Calculated properties

DFT-HSE06 predicts that NbF₄ (I4/mmm) has a maximum magnitude of the atomic-sphere moment μ(Nb) of 0.44 μ_B.
DFT-HSE06 gives Ag₄Zn₂SnSiO₈ (P1) an E_f of -1.24 eV atom⁻¹.
DFT-r2SCAN gives SrCa₃Ge₄ (Cm) (-1% [100] uniaxial strain) a theoretical bandgap energy of 0.00 eV.
DFT-r2SCAN predicts that Zr₃Cu₄Si₆ (I4/mmm) has a Zr-projected mean phonon frequency of 178 cm⁻¹, a Cu-projected mean phonon frequency of 175 cm⁻¹ and a Si-projected mean phonon frequency of 301 cm⁻¹.
DFT-r2SCAN gives NaBCl₄ (I4̄2m) a magnitude of e²qQ/h at the B site of 0.014 MHz, a position of the highest-frequency peak in the boron NQR spectrum of 0.007 MHz, a Vzz at the Cl nucleus of 21.6 ×10²¹ V/m², an EFG asymmetry (Cl) of 0.24, a magnitude of e²qQ/h at the Cl site of 42.8 MHz and a position of the highest-frequency peak in the chlorine NQR spectrum of 21.6 MHz.
DFT-r2SCAN gives LaIrZn (Pnma) a free-carrier plasma frequency of 3.59 eV, an rms band velocity at the Fermi level of 4.75 ×10⁵ m/s, a resistivity–mean free path product (ρλ) of 19.5 ×10⁻¹⁶ Ω m², a smallest principal plasma frequency of 3.10 eV, a max. plasma freq. of 4.28 eV and a resistivity × MFP along the best axis of 13.3 ×10⁻¹⁶ Ω m².
r²SCAN+U predicts that NiSiO4 (C2/m) has a density of 3.39 g/cm3 and a signed distance to the hull of all other phases (positive above) of 14 meV per atom.
DFT-r2SCAN predicts that the (001) facet of SrTm₂O₄ (Pnma) (top layer O, then O and Sr) (remark: 4f levels left out) has an ESS − EV (filled surface states) of 0.29 eV, an empty surface state depth below EC of 0.61 eV and a scalar surface stress ½ Tr f (positive if tensile) of -0.3 N/m.
SCAN predicts that α-K₂Hg₃Sn₂S₈ has a theoretical Eg^dir of 2.23 eV.
r²SCAN+rVV10 predicts that an AlN(112̄0) [P6₃mc]/BeS(110) [F4̄3m] stack has a W_sep of 0.828 J/m2, a minimum interfacial distance of 1.61 angstrom and an interface dipole barrier of -1.76 eV.
rev-vdW-DF2 predicts that KRhSe2 (R3m) (+3% biaxial strain in the (0001) plane) (remark: without LO-TO splitting) has a highest Γ-point phonon frequency of 219 cm⁻¹.
DFT-r2SCAN gives Sr₃Ni₂Ga₃ (C2/m) an average Bader charge of Sr of 1.30 e, an average Bader charge of Ni of -0.72 e and an average Bader charge of Ga of -0.82 e.
SCAN+rVV10 predicts that Ir2BC3 (Fmm2) has an average DOS within approximately ±0.4 eV of the Fermi level of 0.169 states/eV per atom.
DFT-r2SCAN predicts that ZrFeNiAl (F4̄3m) has a net magnetic moment μ of 0.00 μB per atom.
r²SCAN+rVV10 with HSE06 band edges predicts that Im-3m Ra(111) on Pmn21 Cu2HgSiS4(010) (remark: this method failed a lab check: a barrier's change between two metals on one substrate) has an n-type Schottky barrier of 0.98 eV and a p-type Schottky barrier of 0.66 eV.
DFT (LDA) predicts that InNbO₄ (C2/m) (remark: doubtful: it includes the strain energy of another functional's geometry) has an E_f of -2.48 eV atom⁻¹.
r²SCAN+rVV10 gives Hg₃ZrSe₂Cl₆ (P2₁/c) an electron effective mass at 8° from c* of 0.99 mₑ, a b-axis electron effective mass of 1.0 mₑ and an electron mass 8° off the a-axis of 1.7 mₑ.
r²SCAN+rVV10 predicts that CaAg₂SiTe₄ (I222) has an imaginary part of the interband dielectric function at 0.5 eV of 0.68, an imaginary part of the interband dielectric function at 0.75 eV of 0.46, an imaginary part of the interband dielectric function at 1 eV of 0.49, an imaginary part of the interband dielectric function at 1.25 eV of 0.66, an imaginary part of the interband dielectric function at 1.5 eV of 1.0 and an imaginary part of the interband dielectric function at 2 eV of 3.8.
DFT-r2SCAN gives AgIn₂Sn (P4mm) an E_f of 0.06 eV atom⁻¹.
DFT-HSE06 gives ZrFe5B2 (Immm) (spins ferromagnetic) an average DOS within approximately ±0.2 eV of the Fermi level of 0.316 states/eV per atom, a spin polarization P close to the Fermi level of -1.87 % and a maximum local spin moment of 2.825 μ_B.
r²SCAN+rVV10 gives Ba₈NSe₃S₃ (R3̄m) a bulk-to-shear modulus ratio of 1.82, a longitudinal wave velocity of 3.92 km s⁻¹, a transverse speed of sound of 2.21 km s⁻¹, an average elastic wave velocity vm of 2.46 km s⁻¹, a Debye temperature θD of 223 K and a κL,min of 0.43 W m-1 K-1.
DFT-r2SCAN gives Ti₂W (P2₁/m) a net magnetic moment μ of 0.16 μB per atom.
DFT-HSE06 predicts that NaTl₂VCl₆ (C2/m) has a theoretical Eg^dir of 3.00 eV and a bandgap calculated with spin–orbit coupling (SOC) of 2.86 eV.
RPBE predicts that the (010) surface of Zr5Pd5Cu2Au8 (P2/c) has a DFT-RPBE adsorption energy E_ads of H of -0.19 eV.